Task: estimate the r2SCAN+rVV10 result for bismuth gold telluride (Bi4AuTe7) (P-3m1, trigonal).
Answer: unit cell volume 392.6 Å³, number of atoms in the cell 12 and volume per atom 32.72 Å³

Q: What does MACE-MPA-0 (machine-learned potential) give for ZrMoN<sub>2</sub> (#123)?
A: The unit cell volume (4 atoms) is 45.22 Å³.

Task: estimate the r2SCAN result for Ti<sub>2</sub>Ni<sub>3</sub>Al (#123).
Answer: unit cell volume (Z = 1) 77.10 Å³

Task: estimate the GFN1-xTB (tight binding) result for SnSi5 (Pm).
Answer: unit cell volume (Z = 2) 280.1 Å³

Task: estimate the LDA result for SrSbO<sub>3</sub> (#12).
Answer: unit cell volume (20 atoms) 283.1 Å³

Task: estimate the r2SCAN+rVV10 result for rubidium thallium silver bromide (Rb2TlAgBr4) (Cmcm, orthorhombic).
Answer: unit cell volume (32 atoms) 1143 Å³ and volume per atom 35.71 Å³

Q: What does LDA give for ordered Sn<sub>0.25</sub>Si<sub>0.25</sub>Ge<sub>0.5</sub>O<sub>2</sub> (#10)?
A: The unit cell volume (12 atoms) is 112.1 Å³.

Q: What does r2SCAN give for Na<sub>2</sub>In<sub>2</sub>TeS<sub>6</sub> (#12)?
A: The unit cell volume (Z = 2) is 512.4 Å³.

Task: estimate the r2SCAN result for Co<sub>3</sub>S<sub>8</sub> (#148).
Answer: unit cell volume (hexagonal axes) 494.3 Å³ and number of atoms in the cell 33

Task: estimate the PBEsol result for NiMoF6 (R-3).
Answer: unit cell volume (hexagonal axes) 304.5 Å³ and number of atoms in the cell 24

Q: What does r2SCAN+rVV10 give for ordered GeS<sub>0.5</sub>Te<sub>0.5</sub> (#6)?
A: The unit cell volume is 205.6 Å³ and the number of atoms in the cell is 8.

Q: What does r2SCAN+U give for CdNi<sub>4</sub>O<sub>8</sub> (#166)?
A: The unit cell volume (hexagonal axes) is 455.5 Å³, the number of atoms in the cell is 39 and the volume per atom is 11.68 Å³.

Task: estimate the vdW-DF3-opt1 result for BiHfZr<sub>2</sub>N<sub>4</sub> (#10).
Answer: unit cell volume 104.2 Å³ and number of atoms in the cell 8

Task: estimate the PET-MAD-S 1.6 (machine-learned potential) result for Zn<sub>2</sub>As<sub>3</sub>I (#15).
Answer: unit cell volume (Z = 4) 567.8 Å³ and volume per atom 23.66 Å³

Q: What does r2SCAN+rVV10 give for TbSbTe (P4/nmm)?
A: The unit cell volume (Z = 2) is 167.3 Å³ and the volume per atom is 27.88 Å³.

Task: estimate the r2SCAN+rVV10 result for NaPdH<sub>2</sub>F<sub>8</sub> (#2).
Answer: unit cell volume 140.8 Å³, number of atoms in the cell 12 and volume per atom 11.73 Å³

Q: What does PET-OMat-S (machine-learned potential) give for HCdOCl (#186)?
A: The unit cell volume (8 atoms) is 128.3 Å³.

Task: estimate the PBE result for GaAl2PAs2 (Imm2).
Answer: unit cell volume 271.8 Å³, number of formula units Z 2 and volume per atom 22.65 Å³

Q: What does PBE+D3 give for Cs<sub>2</sub>MgGe<sub>3</sub>Se<sub>8</sub> (#19)?
A: The unit cell volume is 1707 Å³, the number of formula units Z is 4 and the volume per atom is 30.49 Å³.

Task: estimate the MS1 result for TiAgCuAl (F-43m).
Answer: unit cell volume (16 atoms) 238.7 Å³

Q: What does HSE06 give for Cu<sub>3</sub>Au<sub>3</sub>Ga<sub>2</sub> (#69) (remark: doubtful: it relaxed to a cell whose proportions differ from the given one's by over 8%)?
A: The unit cell volume (32 atoms) is 480.3 Å³.

Task: estimate the SevenNet-l3i5 (machine-learned potential) result for BaSr<sub>2</sub>Zr<sub>2</sub>Nb<sub>2</sub>O<sub>12</sub> (#160).
Answer: unit cell volume (hexagonal axes) 841.8 Å³ and number of atoms in the cell 57

Task: estimate the PET-OMat-S (machine-learned potential) result for VMn<sub>3</sub>Ge<sub>2</sub>C<sub>2</sub> (#156).
Answer: unit cell volume 90.87 Å³ and number of formula units Z 1

Task: estimate the PBEsol result for ScBi<sub>3</sub>Ru<sub>2</sub>O<sub>9</sub> (#12).
Answer: unit cell volume (30 atoms) 384.6 Å³

Task: estimate the WC result for chalcopyrite AgGaSe2 (I-42d).
Answer: unit cell volume 392.0 Å³, number of atoms in the cell 16 and volume per atom 24.50 Å³

Q: What does r2SCAN+rVV10 give for NdTe (#225)?
A: The unit cell volume is 253.5 Å³ and the number of atoms in the cell is 8.

Task: estimate the PBEsol result for tetragonal ZrO<sub>2</sub>.
Answer: unit cell volume (Z = 2) 66.59 Å³ and volume per atom 11.10 Å³

Q: What does PET-OMAD-S (machine-learned potential) give for HfAgSn (#189)?
A: The unit cell volume is 181.0 Å³ and the number of formula units Z is 3.

Q: What does LDA give for Li2AgGe (F-43m)?
A: The unit cell volume (Z = 4) is 226.0 Å³ and the volume per atom is 14.12 Å³.

Q: What does PET-OMAD-S (machine-learned potential) give for Ti<sub>4</sub>Pt<sub>4</sub>GeSi<sub>3</sub> (#121)?
A: The unit cell volume is 402.4 Å³, the number of formula units Z is 2 and the volume per atom is 16.77 Å³.

Q: What does r2SCAN give for AgSn (#194)?
A: The unit cell volume is 92.48 Å³ and the number of atoms in the cell is 4.

Q: What does HSE06 give for CdInGaSe2Te2 (C2)?
A: The unit cell volume (Z = 2) is 441.7 Å³.